Calculated properties

GaN, fluorine interstitial neighboring a vacancy on the gallium sublattice; DFT (r2SCAN) (remark: v_Ga–F_i(-4) may not be converged; v_Ga–F_i can rearrange into a lower defect); E(2-/4-) - E$_{VBM}$ 2.32 eV
monoclinic Zn$_{4}$O(AsO$_{4}$)$_{2}$ (space group P2$_{1}$/c), native oxygen interstitial; r²SCAN with HSE06 band edges; E(+/0) - E$_{VBM}$ 1.18 eV; E$_{CBM}$ - E(+/0) 2.63 eV; E(-/2-) - E$_{VBM}$ 2.38 eV; E$_{CBM}$ - E(-/2-) 1.43 eV
monoclinic In$_{2}$GaF$_{5}$ (space group C2/c), vacancy on the fluorine sublattice, crystallographic site 8f, atomic coordinates (0.06, 0.31, 0.16); r²SCAN+rVV10 with HSE06 band edges; E(+/-) - E$_{VBM}$ 1.84 eV; E$_{CBM}$ - E(+/-) 1.07 eV
rutile GeO2 (space group P42/mnm), As on Ge's site next to a vacancy of Ge; DFT (r2SCAN) (remark: As_Ge–v_Ge(+1) can rearrange into a lower defect; the host may rearrange around As_Ge–v_Ge(+1); the host may rearrange around As_Ge–v_Ge(0); As_Ge–v_Ge can rearrange into a lower defect); E(+/0) - E$_{VBM}$ 0.28 eV